| formula | symmetry | system | functional | remark | result |
|---|---|---|---|---|---|
| trigonal Na$_{2}$LiRhH$_{6}$ | P$\bar{3}$m1 | -0.8% (0001) biaxial strain | r²SCAN | - | energy relative to the unstrained cell 0.305 meV/atom; mean in-plane stress, positive in tension -0.523 GPa |
| orthorhombic TaP | Cmcm | -2% (001) biaxial strain | SevenNet-0 (machine-learned potential) | doubtful: it relaxed to a cell whose proportions differ from the given one's by over 8% | energy relative to the unstrained cell 6.220 meV/atom; mean in-plane stress, positive in tension -3.322 GPa |
| CoPt3 | Pm-3m | +1.2% shear strain between [110] and [001] | MEAM (force field) | - | energy relative to the unstrained cell 0.600 meV/atom; shear stress 1.117 GPa |
| tetragonal CaPt$_{2}$GaPb | P4/nmm | -1.6% (001) biaxial strain | PET-MAD-S 1.6 (machine-learned potential) | - | energy relative to the unstrained cell 1.654 meV/atom; mean in-plane stress, positive in tension -0.888 GPa |
| rhombohedral BaIrNiCu | R3m | -0.8% (0001) biaxial strain | PET-OMat-S (machine-learned potential) | - | energy relative to the unstrained cell 2.162 meV/atom; mean in-plane stress, positive in tension -2.027 GPa |
| rhombohedral ZnIn$_{4}$P$_{4}$Se | R3m | +0.8% (0001) biaxial strain | PET-OMat-S (machine-learned potential) | - | energy relative to the unstrained cell 1.192 meV/atom; mean in-plane stress, positive in tension 0.937 GPa |
| rhombohedral Pb$_{3}$Si$_{13}$ | R3m | +3% strain applied along the [0001] axis | PET-OMAD-S (machine-learned potential) | - | energy relative to the unstrained cell 6.860 meV/atom; uniaxial stress, positive in tension 3.275 GPa |
| TiV2CrC4 | R3m | +1.5% biaxial strain in the (0001) plane | GFN1-xTB (tight binding) | - | energy relative to the unstrained cell 4.456 meV/atom; mean in-plane stress, positive in tension 5.656 GPa |
| rhombohedral Sr$_{3}$Sb$_{2}$O$_{8}$ | R$\bar{3}$m | +1% (0001) biaxial strain | PET-OMAD-S (machine-learned potential) | - | energy relative to the unstrained cell 1.029 meV/atom; mean in-plane stress, positive in tension 1.044 GPa |
| Mn2CoGa | F-43m | +1.6% biaxial strain in the (111) plane | SevenNet-l3i5 (machine-learned potential) | - | energy relative to the unstrained cell 2.898 meV/atom; mean in-plane stress, positive in tension 2.499 GPa |
| trigonal Ga$_{4}$P$_{3}$As | P3m1 | +1% (11$\bar{2}$0) biaxial strain | PET-MAD-S 1.6 (machine-learned potential) | - | energy relative to the unstrained cell 2.156 meV/atom; mean in-plane stress, positive in tension 1.630 GPa |
| NiTi | P21/m | +1% uniaxial strain along [100] | PET-OMAD-S (machine-learned potential) | - | energy relative to the unstrained cell 0.108 meV/atom; uniaxial stress, positive in tension 0.907 GPa |
| orthorhombic Cu$_{2}$ZnSiS$_{2}$Se$_{2}$ | Fmm2 | (001)-plane biaxial strain: -3%, cell clamped out of plane | HSE | doubtful: two programs disagree under PBEsol | energy relative to the unstrained cell 19.39 meV/atom |
| orthorhombic In$_{4}$P$_{3}$Sb | Amm2 | (100)-plane biaxial strain: +1.5%, cell clamped out of plane | SOGGA | - | energy relative to the unstrained cell 5.276 meV/atom; mean in-plane stress, positive in tension 2.014 GPa |
| tetragonal Mg$_{2}$Cd$_{3}$Se$_{5}$ | I$\bar{4}$m2 | -0.5% (001) biaxial strain | PET-OMat-S+D3(BJ) (machine-learned potential) | - | energy relative to the unstrained cell 0.172 meV/atom; mean in-plane stress, positive in tension -0.203 GPa |
| monoclinic PbSn$_{2}$ZnS$_{4}$ | Cm | +1.5% (100) biaxial strain | r²SCAN | - | energy relative to the unstrained cell 1.719 meV/atom; mean in-plane stress, positive in tension 0.696 GPa |
| hexagonal NbS | P$\bar{6}$m2 | -1% (10$\bar{1}$0) biaxial strain | PET-MAD-S 1.6 (machine-learned potential) | - | energy relative to the unstrained cell 2.992 meV/atom; mean in-plane stress, positive in tension -3.073 GPa |
| cubic WO$_{2}$ | Fm$\bar{3}$m | (001)-plane biaxial strain: +1%, cell clamped out of plane | PET-MAD-S 1.6 (machine-learned potential) | - | energy relative to the unstrained cell 4.251 meV/atom; mean in-plane stress, positive in tension 6.918 GPa |
| high-temperature La$_{2}$WO$_{6}$ | - | -2.25% (001) biaxial strain | r²SCAN | - | energy relative to the unstrained cell 10.29 meV/atom; mean in-plane stress, positive in tension -4.869 GPa |
| hexagonal MoN$_{2}$ | P$\bar{6}$m2 | (0001)-plane biaxial strain: -3%, cell clamped out of plane | r²SCAN | - | energy relative to the unstrained cell 43.26 meV/atom; mean in-plane stress, positive in tension -25.44 GPa |
| monoclinic Fe$_{3}$Ni | P2/m | +2% [100] uniaxial strain, lateral dimensions fixed | SevenNet-l3i5 (machine-learned potential) | - | energy relative to the unstrained cell 4.354 meV/atom; uniaxial stress, positive in tension 5.853 GPa |
| Pd2Si | P-62m | -2% biaxial strain in the (10-10) plane | PET-OMAD-S (machine-learned potential) | - | energy relative to the unstrained cell 6.283 meV/atom; mean in-plane stress, positive in tension -3.902 GPa |
| GaAl2P3 | P3m1 | -1.6% uniaxial strain along [0001] | GFN1-xTB (tight binding) | - | energy relative to the unstrained cell 1.952 meV/atom; uniaxial stress, positive in tension -1.881 GPa |
| cubic Cu$_{3}$AsS$_{4}$ | P$\bar{4}$3m | (111)-plane biaxial strain: +3%, cell clamped out of plane | PET-MAD-S 1.6 (machine-learned potential) | - | energy relative to the unstrained cell 18.18 meV/atom; mean in-plane stress, positive in tension 4.926 GPa |